Simulation summary

Within r²SCAN+rVV10, Pd<sub>3</sub>Ta<sub>4</sub>Te<sub>16</sub> (C2/m) is found to have a conventional cell volume of 1253 Å³ and a number of atoms in the cell of 46.
Within r²SCAN+rVV10, BiLi<sub>4</sub>Cs<sub>2</sub>As (Pmm2) is found to have a conventional cell volume (Z = 1) of 237.0 Å³ and a volume per atom of 29.63 Å³.